{"formula": "SrCaZnSb2", "sg": "Cmc21", "case": "holes", "xc": "HSE06+SOC", "900 K Seebeck coefficient when doped to 1e+18 carriers per cubic centimeter [μV K⁻¹]": 34, "900 K Seebeck coefficient when doped to 1e+19 carriers per cubic centimeter [μV K⁻¹]": 274, "900 K Seebeck coefficient when doped to 1e+20 carriers per cubic centimeter [μV K⁻¹]": 158}
{"formula": "CsNaTiO3", "sg": "Cmcm", "case": "electrons", "xc": "HSE06+SOC", "900 K Seebeck coefficient when doped to 1e+18 carriers per cubic centimeter [μV K⁻¹]": -731, "900 K Seebeck coefficient when doped to 1e+19 carriers per cubic centimeter [μV K⁻¹]": -532, "900 K Seebeck coefficient when doped to 1e+20 carriers per cubic centimeter [μV K⁻¹]": -336, "900 K Seebeck coefficient when doped to 1e+21 carriers per cubic centimeter [μV K⁻¹]": -150}
{"formula": "LiGeNbO₅", "sg": "Pnma", "case": "electrons", "xc": "HSE06+SOC", "900 K Seebeck coefficient when doped to 1e+18 carriers per cubic centimeter [μV K⁻¹]": -799, "900 K Seebeck coefficient when doped to 1e+19 carriers per cubic centimeter [μV K⁻¹]": -601, "900 K Seebeck coefficient when doped to 1e+20 carriers per cubic centimeter [μV K⁻¹]": -403, "900 K Seebeck coefficient when doped to 1e+21 carriers per cubic centimeter [μV K⁻¹]": -210}
{"formula": "In₂SiS₃", "sg": "P1̄", "case": "electrons", "xc": "HSE06+SOC", "900 K Seebeck coefficient when doped to 1e+18 carriers per cubic centimeter [μV K⁻¹]": -677, "900 K Seebeck coefficient when doped to 1e+19 carriers per cubic centimeter [μV K⁻¹]": -479, "900 K Seebeck coefficient when doped to 1e+20 carriers per cubic centimeter [μV K⁻¹]": -285, "900 K Seebeck coefficient when doped to 1e+21 carriers per cubic centimeter [μV K⁻¹]": -112}
{"formula": "La2CrO6", "sg": "C2/c", "case": "electrons", "xc": "HSE06+SOC", "remark": "The electrons are so heavy that they may hop rather than move in bands, which the calculation assumes", "900 K Seebeck coefficient when doped to 1e+18 carriers per cubic centimeter [μV K⁻¹]": -876, "900 K Seebeck coefficient when doped to 1e+19 carriers per cubic centimeter [μV K⁻¹]": -678, "900 K Seebeck coefficient when doped to 1e+20 carriers per cubic centimeter [μV K⁻¹]": -480, "900 K Seebeck coefficient when doped to 1e+21 carriers per cubic centimeter [μV K⁻¹]": -282}
{"formula": "Cr₂PbK₂O₈", "sg": "R3̄m", "case": "holes", "xc": "r²SCAN+SOC", "remark": "The holes are so heavy that they may hop rather than move in bands, which the calculation assumes", "900 K Seebeck coefficient when doped to 1e+18 carriers per cubic centimeter [μV K⁻¹]": 833, "900 K Seebeck coefficient when doped to 1e+19 carriers per cubic centimeter [μV K⁻¹]": 634, "900 K Seebeck coefficient when doped to 1e+20 carriers per cubic centimeter [μV K⁻¹]": 436, "900 K Seebeck coefficient when doped to 1e+21 carriers per cubic centimeter [μV K⁻¹]": 234}
{"formula": "Mg2TeS", "sg": "I-42d", "case": "electrons", "xc": "r²SCAN+SOC", "900 K Seebeck coefficient when doped to 1e+18 carriers per cubic centimeter [μV K⁻¹]": -608, "900 K Seebeck coefficient when doped to 1e+19 carriers per cubic centimeter [μV K⁻¹]": -412, "900 K Seebeck coefficient when doped to 1e+20 carriers per cubic centimeter [μV K⁻¹]": -228, "900 K Seebeck coefficient when doped to 1e+21 carriers per cubic centimeter [μV K⁻¹]": -79}
{"formula": "Ta2O5", "sg": "Pmma", "case": "electrons", "xc": "HSE06+SOC", "900 K Seebeck coefficient when doped to 1e+18 carriers per cubic centimeter [μV K⁻¹]": -629, "900 K Seebeck coefficient when doped to 1e+19 carriers per cubic centimeter [μV K⁻¹]": -432, "900 K Seebeck coefficient when doped to 1e+20 carriers per cubic centimeter [μV K⁻¹]": -244, "900 K Seebeck coefficient when doped to 1e+21 carriers per cubic centimeter [μV K⁻¹]": -113}
{"formula": "BaSe₂", "sg": "C2/c", "case": "holes", "xc": "HSE06+SOC", "900 K Seebeck coefficient when doped to 1e+18 carriers per cubic centimeter [μV K⁻¹]": 748, "900 K Seebeck coefficient when doped to 1e+19 carriers per cubic centimeter [μV K⁻¹]": 554, "900 K Seebeck coefficient when doped to 1e+20 carriers per cubic centimeter [μV K⁻¹]": 356, "900 K Seebeck coefficient when doped to 1e+21 carriers per cubic centimeter [μV K⁻¹]": 162}
{"formula": "CaInAlF6", "sg": "P312", "case": "holes", "xc": "HSE06+SOC", "900 K Seebeck coefficient when doped to 1e+18 carriers per cubic centimeter [μV K⁻¹]": 791, "900 K Seebeck coefficient when doped to 1e+19 carriers per cubic centimeter [μV K⁻¹]": 592, "900 K Seebeck coefficient when doped to 1e+20 carriers per cubic centimeter [μV K⁻¹]": 394, "900 K Seebeck coefficient when doped to 1e+21 carriers per cubic centimeter [μV K⁻¹]": 200}
{"formula": "RhAuS₂", "sg": "R3̄m", "case": "electrons", "xc": "HSE06+SOC", "900 K Seebeck coefficient when doped to 1e+18 carriers per cubic centimeter [μV K⁻¹]": -682, "900 K Seebeck coefficient when doped to 1e+19 carriers per cubic centimeter [μV K⁻¹]": -485, "900 K Seebeck coefficient when doped to 1e+20 carriers per cubic centimeter [μV K⁻¹]": -290, "900 K Seebeck coefficient when doped to 1e+21 carriers per cubic centimeter [μV K⁻¹]": -127}
{"formula": "Al₂GaN₃", "sg": "Cm", "case": "holes", "xc": "HSE06+SOC", "900 K Seebeck coefficient when doped to 1e+18 carriers per cubic centimeter [μV K⁻¹]": 797, "900 K Seebeck coefficient when doped to 1e+19 carriers per cubic centimeter [μV K⁻¹]": 599, "900 K Seebeck coefficient when doped to 1e+20 carriers per cubic centimeter [μV K⁻¹]": 401, "900 K Seebeck coefficient when doped to 1e+21 carriers per cubic centimeter [μV K⁻¹]": 208}
{"formula": "ScGa3N4", "sg": "Cm", "case": "holes", "xc": "r²SCAN+SOC", "900 K Seebeck coefficient when doped to 1e+18 carriers per cubic centimeter [μV K⁻¹]": 808, "900 K Seebeck coefficient when doped to 1e+19 carriers per cubic centimeter [μV K⁻¹]": 609, "900 K Seebeck coefficient when doped to 1e+20 carriers per cubic centimeter [μV K⁻¹]": 411, "900 K Seebeck coefficient when doped to 1e+21 carriers per cubic centimeter [μV K⁻¹]": 218}
{"formula": "double perovskite ScCa₂SbO₆", "case": "electrons", "xc": "r²SCAN+SOC", "900 K Seebeck coefficient when doped to 1e+18 carriers per cubic centimeter [μV K⁻¹]": -688, "900 K Seebeck coefficient when doped to 1e+19 carriers per cubic centimeter [μV K⁻¹]": -491, "900 K Seebeck coefficient when doped to 1e+20 carriers per cubic centimeter [μV K⁻¹]": -299, "900 K Seebeck coefficient when doped to 1e+21 carriers per cubic centimeter [μV K⁻¹]": -133}
{"formula": "melilite-type Be₂Ho₂SiO₇", "case": "holes", "xc": "r²SCAN+SOC", "remark": "The holes are so heavy that they may hop rather than move in bands, which the calculation assumes", "900 K Seebeck coefficient when doped to 1e+18 carriers per cubic centimeter [μV K⁻¹]": 886, "900 K Seebeck coefficient when doped to 1e+19 carriers per cubic centimeter [μV K⁻¹]": 688, "900 K Seebeck coefficient when doped to 1e+20 carriers per cubic centimeter [μV K⁻¹]": 489, "900 K Seebeck coefficient when doped to 1e+21 carriers per cubic centimeter [μV K⁻¹]": 292}
{"formula": "RuBiTe", "sg": "P2₁/c", "case": "electrons", "xc": "HSE06+SOC", "900 K Seebeck coefficient when doped to 1e+18 carriers per cubic centimeter [μV K⁻¹]": -36, "900 K Seebeck coefficient when doped to 1e+19 carriers per cubic centimeter [μV K⁻¹]": -467, "900 K Seebeck coefficient when doped to 1e+20 carriers per cubic centimeter [μV K⁻¹]": -345, "900 K Seebeck coefficient when doped to 1e+21 carriers per cubic centimeter [μV K⁻¹]": -181}
{"formula": "CdB₂H₈", "sg": "P4₂nm", "case": "holes", "xc": "HSE06+SOC", "900 K Seebeck coefficient when doped to 1e+18 carriers per cubic centimeter [μV K⁻¹]": 830, "900 K Seebeck coefficient when doped to 1e+19 carriers per cubic centimeter [μV K⁻¹]": 631, "900 K Seebeck coefficient when doped to 1e+20 carriers per cubic centimeter [μV K⁻¹]": 434, "900 K Seebeck coefficient when doped to 1e+21 carriers per cubic centimeter [μV K⁻¹]": 240}
{"formula": "ordered Mg₀.₅Cd₀.₅Se", "sg": "P4̄m2", "case": "holes", "xc": "HSE06+SOC", "900 K Seebeck coefficient when doped to 1e+18 carriers per cubic centimeter [μV K⁻¹]": 719, "900 K Seebeck coefficient when doped to 1e+19 carriers per cubic centimeter [μV K⁻¹]": 521, "900 K Seebeck coefficient when doped to 1e+20 carriers per cubic centimeter [μV K⁻¹]": 327, "900 K Seebeck coefficient when doped to 1e+21 carriers per cubic centimeter [μV K⁻¹]": 158}
{"formula": "La₂H₅", "sg": "I4₁/amd", "case": "holes", "xc": "r²SCAN+SOC", "remark": "The undoped crystal's own electrons and holes change the coefficient by 10 μV/K or more up to 10²¹ per cm³ at 300 K, up to 10²¹ at 600 K and up to 10²¹ at 900 K, and the second set's often at heavier doping and lower temperature too. Those values, of which some even have their sign reversed, hang on the overlap, and on giving electrons and holes the same relaxation time. r2SCAN can close a real gap. HSE06 gives these bands no gap", "900 K Seebeck coefficient when doped to 1e+18 carriers per cubic centimeter [μV K⁻¹]": -15, "900 K Seebeck coefficient when doped to 1e+19 carriers per cubic centimeter [μV K⁻¹]": -15, "900 K Seebeck coefficient when doped to 1e+20 carriers per cubic centimeter [μV K⁻¹]": -14, "900 K Seebeck coefficient when doped to 1e+21 carriers per cubic centimeter [μV K⁻¹]": -10}
{"formula": "SiO₂", "sg": "Cc", "case": "electrons", "xc": "HSE06+SOC", "900 K Seebeck coefficient when doped to 1e+18 carriers per cubic centimeter [μV K⁻¹]": -560, "900 K Seebeck coefficient when doped to 1e+19 carriers per cubic centimeter [μV K⁻¹]": -363, "900 K Seebeck coefficient when doped to 1e+20 carriers per cubic centimeter [μV K⁻¹]": -177}
{"formula": "Pd₃Rb₂S₄", "sg": "Fmmm", "case": "electrons", "xc": "HSE06+SOC", "900 K Seebeck coefficient when doped to 1e+18 carriers per cubic centimeter [μV K⁻¹]": -743, "900 K Seebeck coefficient when doped to 1e+19 carriers per cubic centimeter [μV K⁻¹]": -544, "900 K Seebeck coefficient when doped to 1e+20 carriers per cubic centimeter [μV K⁻¹]": -347, "900 K Seebeck coefficient when doped to 1e+21 carriers per cubic centimeter [μV K⁻¹]": -150}
{"formula": "Pt₄SrP₆", "sg": "C2/c", "case": "holes", "xc": "r²SCAN+SOC", "remark": "The undoped crystal's own electrons and holes change the coefficient by 10 μV/K or more up to 10¹⁸ per cm³ at 600 K and up to 10¹⁹ at 900 K, and the second set's often at heavier doping and lower temperature too. Those values, of which some even have their sign reversed, hang on the gap, and on giving electrons and holes the same relaxation time. r2SCAN usually makes a gap too narrow. HSE06 gives these bands a gap of 0.84 eV", "900 K Seebeck coefficient when doped to 1e+18 carriers per cubic centimeter [μV K⁻¹]": -55, "900 K Seebeck coefficient when doped to 1e+19 carriers per cubic centimeter [μV K⁻¹]": 302, "900 K Seebeck coefficient when doped to 1e+20 carriers per cubic centimeter [μV K⁻¹]": 305, "900 K Seebeck coefficient when doped to 1e+21 carriers per cubic centimeter [μV K⁻¹]": 127}
{"formula": "CuBiSrOSe₂", "sg": "P2₁/m", "case": "electrons", "xc": "r²SCAN+SOC", "remark": "The undoped crystal's own electrons and holes change the coefficient by 10 μV/K or more up to 10¹⁹ per cm³ at 900 K, and the second set's often at heavier doping and lower temperature too. Those values hang on the gap, and on giving electrons and holes the same relaxation time. r2SCAN usually makes a gap too narrow. HSE06 gives these bands a gap of 1.40 eV", "900 K Seebeck coefficient when doped to 1e+18 carriers per cubic centimeter [μV K⁻¹]": -366, "900 K Seebeck coefficient when doped to 1e+19 carriers per cubic centimeter [μV K⁻¹]": -417, "900 K Seebeck coefficient when doped to 1e+20 carriers per cubic centimeter [μV K⁻¹]": -235, "900 K Seebeck coefficient when doped to 1e+21 carriers per cubic centimeter [μV K⁻¹]": -49}
{"formula": "SnCa₂O₄", "sg": "Cmce", "case": "electrons", "xc": "HSE06+SOC", "900 K Seebeck coefficient when doped to 1e+18 carriers per cubic centimeter [μV K⁻¹]": -525, "900 K Seebeck coefficient when doped to 1e+19 carriers per cubic centimeter [μV K⁻¹]": -329, "900 K Seebeck coefficient when doped to 1e+20 carriers per cubic centimeter [μV K⁻¹]": -149}